First-principles data

HSEsol run on Cs2NaP7 in Cm finished: unit-cell volume = 772.4 Å³, number of formula units Z = 2, volume per atom = 38.62 Å³
GGA-PBEsol run on Cs2SrMgI2Br4 in I4/mmm finished: unit cell volume (20 atoms) = 761.5 Å³
r²SCAN run on K2PbGeO4 in R3m finished: unit-cell volume (hexagonal axes) = 438.0 Å³, number of formula units Z = 3, volume per atom = 18.25 Å³
r2SCAN+rVV10 run on C2H6Br2SSe in P21/c finished: volume of the unit cell (Z = 4) = 710.9 Å³
r2SCAN+rVV10 run on LiSrP in P4/nmm finished: unit cell volume (Z = 2) = 129.1 Å³
r²SCAN run on V7Ge in Pm-3 finished: volume of the unit cell = 106.5 Å³, number of formula units Z = 1
GGA-PBEsol run on ordered Ga0.75Al0.25Sb in Cc finished: conventional cell volume (32 atoms) = 919.7 Å³
r²SCAN run on Tb2Pd6P in Fm-3m finished: cell volume V (Z = 4) = 630.7 Å³
r2SCANh run on Sr2ZnH6 in Fm-3m finished: conventional cell volume = 423.0 Å³, number of atoms in the cell = 36
r²SCAN run on Ti2BeZn in Fm-3m finished: unit-cell volume = 224.2 Å³, number of atoms in the cell = 16
r2SCAN+rVV10 run on W2RhNi in Pmm2 finished: unit cell volume (Z = 1) = 55.18 Å³
r²SCAN run on SrPbTi2O6 in I-42m finished: unit-cell volume (Z = 2) = 241.0 Å³, volume per atom = 12.05 Å³
r²SCAN run on ZnTiSiO5 in Cc finished: unit cell volume (Z = 4) = 375.4 Å³
MACE-MPA-0 (machine-learned potential) run on In4PAs2Sb in Amm2 finished: conventional cell volume = 486.3 Å³, number of formula units Z = 2
PBE+D3 run on chalcopyrite MgSiAs2 finished: cell volume (Z = 4) = 378.9 Å³, volume per atom = 23.68 Å³
r²SCAN run on Cu4S3 in I41/amd finished: unit-cell volume = 534.9 Å³, number of formula units Z = 4